Simulation summary

Compound; Symmetry; Theory; Result
LuAg₂GaS₄ (lutetium silver gallium sulfide); I-4; r2SCAN+D3(BJ)-ATM; "volume of the conventional unit cell 373.3 Å³; number of atoms in the cell 16; volume per atom 23.33 Å³"
NaCl-type NdN; -; RPBE; "volume of the conventional unit cell 140.9 Å³; number of atoms in the cell 8"